According to r2SCAN+rVV10, orthorhombic FeCs$_3$S$_3$ (Cmce) has a Fe–S nearest-neighbor distance of 2.25 Å and a Cs–S nearest-neighbor distance of 3.40 Å.
At the r2SCAN+rVV10 level, monoclinic Bi$_4$Sn$_2$Pt$_3$Rh$_3$ (C2/m) shows a modulus of rigidity of 42 GPa and an elastic modulus of 115 GPa.
According to HSE06 hybrid DFT, monoclinic Au$_3$Rb$_3$I$_8$ (C2/c) has a calculated minimum direct energy gap of 1.32 eV and a calculated electronic band gap E$_g$ with SOC included of 1.28 eV.
According to r2SCAN meta-GGA, rhombohedral Ni$_4$SrP$_2$ (R-3m) has a Ni–P nearest-neighbor distance of 2.22 Å and a Sr–P nearest-neighbor distance of 3.14 Å.
At the r2SCAN meta-GGA level, orthorhombic aluminium tetraoxycarbide (Al$_4$CO$_4$) (Cmc2$_1$) shows an ε$_s$ of 6.
At the r2SCAN+U level, rhombohedral Ti$_2$Mn$_2$LaSr$_3$O$_{12}$ (R-3m) shows a mean Bader basin volume V$_{Bader}$ of Sr of 15.4 Å^3, a mean Bader basin volume V$_{Bader}$ of La of 17.4 Å^3, a mean Bader basin volume V$_{Bader}$ of Mn of 6.8 Å^3, a mean Bader basin volume V$_{Bader}$ of Ti of 6.6 Å^3 and a mean Bader basin volume V$_{Bader}$ of O of 12.0 Å^3.
At the r2SCAN+rVV10 level, orthorhombic cesium thioantimonate(V) (Cs$_3$SbS$_4$) (Pnma) shows a bulk modulus divided by modulus of rigidity of 2.32, a longitudinal wave speed c$_L$ of 2.69 km/s, a v$_t$ of 1.41 km/s, an average sound velocity of 1.57 km/s, a Debye temperature of 142 K and a minimum lattice thermal conductivity of 0.28 W/m·K.
According to r2SCAN meta-GGA, orthorhombic Bi$_2$EuS$_4$ (Pnma) has a saturation magnetization of 0.47 T.
According to r2SCAN+rVV10, half-Heusler hafnium nickel stannide has a net spin moment of 0.0 μB/atom.
According to r2SCAN+rVV10, Pm-3m SmRh(100) on Fm-3m BaTe(100) has a shortest interatomic distance across the interface of 2.76 Å and an interfacial dipole of 1.16 eV.
At the r2SCAN meta-GGA level, a (0 1 0) slab of orthorhombic lanthanum monosilicide (LaSi) (Cmcm) (La termination above 2 Si) shows an isotropic part of the surface stress tensor (positive for tension) of 0.3 N/m.
At the r2SCAN + SOC level, hole transport in orthorhombic Ag$_3$PF$_8$ (C222) (remark: The holes are so heavy that they may hop rather than move in bands, which the calculation assumes) shows a maximum PF/τ at 300 K of 8.3 ×10¹⁰ W/(m K² s), a maximum PF/τ at 600 K of 8.7 ×10¹⁰ W/(m K² s) and a maximum PF/τ at 900 K of 7.8 ×10¹⁰ W/(m K² s).